Computed values

SrGe2O5 [P-1]
functional: DFT-HSE06
computed least direct gap: 4.39 eV
computed band gap with spin-orbit coupling: 4.34 eV

Mg₂Nb₂O₇ [C2/m, No. 12]
functional: DFT-HSE06
computed least direct gap: 5.14 eV
computed band gap with spin-orbit coupling: 4.98 eV

double perovskite LiLa₂IrO₆
functional: DFT-HSE06
computed least direct gap: 1.61 eV

CuIn₂AsSe₂ [I4̄m2, No. 119]
functional: DFT-HSE06
computed least direct gap: 0.52 eV
computed band gap with spin-orbit coupling: 0.43 eV